alpha-MnF4 by r2SCAN+U → isochoric heat capacity (50 K) 15.5 J/(mol K), isochoric heat capacity (100 K) 42.0 J/(mol K), isochoric heat capacity (200 K) 78.0 J/(mol K), isochoric heat capacity (298 K) 96.5 J/(mol K), isochoric heat capacity (600 K) 116.0 J/(mol K), isochoric heat capacity (1000 K) 121.5 J/(mol K)
MAX-phase Ti2GaN by DFT (r2SCAN) → isochoric heat capacity (50 K) 11.2 J/(mol K), isochoric heat capacity (100 K) 35.2 J/(mol K), isochoric heat capacity (200 K) 66.0 J/(mol K), isochoric heat capacity (298 K) 80.4 J/(mol K), isochoric heat capacity (600 K) 94.0 J/(mol K), isochoric heat capacity (1000 K) 97.6 J/(mol K)